Q: What does r2SCAN give for B8 MgO?
A: The lowest optical phonon at the zone centre (negative if imaginary) is 188.5 cm⁻¹, the mean lattice thermal conductivity at 300 K is 35.99 W/(m K), the lattice thermal conductivity across the c axis at 300 K is 31.36 W/(m K), the lattice thermal conductivity along the c axis at 300 K is 45.25 W/(m K) and the mean lattice thermal conductivity at 300 K with a single isotope of each element is 39.14 W/(m K).
In the lab, MgO (Fm-3m) shows a thermal conductivity of 38 W/(m K) (ceramic, 298 K) and a thermal conductivity of 36 W/(m K) (filler material).

Q: What does PET-MAD-S 1.6+D3(BJ) (machine-learned potential) give for chalcopyrite CdSb2Sn ((100) in-plane biaxial strain of +2.4%)?
A: The lowest optical phonon at the zone centre (negative if imaginary) is 40.90 cm⁻¹.

Task: estimate the vdW-DF result for PdSrZn (No. 187).
Answer: lowest optical phonon at the zone centre (negative if imaginary) 83.34 cm⁻¹

Q: What does MACE-MPA-0 (machine-learned potential) give for BaPtSn3 (No. 107)?
A: The lowest optical phonon at the zone centre (negative if imaginary) is 55.62 cm⁻¹.

Q: What does MACE-MPA-0 (machine-learned potential) give for Mg4ZnCdS6 (C2/m)?
A: The lowest optical phonon at the zone centre (negative if imaginary) is 43.96 cm⁻¹.

Q: What does HSE06 give for CMo2 (No. 164) (+1.5% biaxial (10-10) strain at constant perpendicular cell length)?
A: The lowest optical phonon at the zone centre (negative if imaginary) is 189.5 cm⁻¹.

Q: What does SevenNet-0 (machine-learned potential) give for Hf4NO (No. 14)?
A: The lowest optical phonon at the zone centre (negative if imaginary) is -126.9 cm⁻¹.

Q: What does PBEsol+D3 give for BeCd3S3Te (No. 160)?
A: The lowest optical phonon at the zone centre (negative if imaginary) is 42.92 cm⁻¹.

Task: estimate the PBEsol result for In5NP4 (R3m) (-3% uniaxial strain along [0001]).
Answer: lowest optical phonon at the zone centre (negative if imaginary) 35.05 cm⁻¹

Q: What does MACE-MPA-0+D3(BJ) (machine-learned potential) give for CdS2Se2Zn3 (No. 160)?
A: The lowest optical phonon at the zone centre (negative if imaginary) is 32.29 cm⁻¹.

Task: estimate the PBEsol result for Cd3Cu2O6Zn (No. 5).
Answer: lowest optical phonon at the zone centre (negative if imaginary) 38.48 cm⁻¹

Q: What does PBEsol give for CuGaZn (No. 129)?
A: The lowest optical phonon at the zone centre (negative if imaginary) is 89.24 cm⁻¹, the resistivity from phonons at 300 K (in the basal plane) is 5.657 μΩ cm, the resistivity from phonons at 300 K (along c) is 7.258 μΩ cm, the electron-phonon coupling constant λ is 0.439 and the electrons' mean free path at 300 K is 13.28 nm.